Calculated properties

According to HSE06, Cr6N in P-31m, trigonal (fixed Cr6O cell) has a lowest optical-branch frequency at the BZ center (negative for an imaginary mode) of 52.70 1/cm.

At the r2SCAN level, HfLa2SrO6 in R3, rhombohedral shows a lowest optical-branch frequency at the BZ center (negative for an imaginary mode) of 106.0 1/cm, a relative permittivity ε_r (electronic contribution, averaged over directions) of 4.032, an isotropically averaged refractive index n(λ → ∞) of 2.008 and an optical birefringence (extraordinary minus ordinary) of -0.056.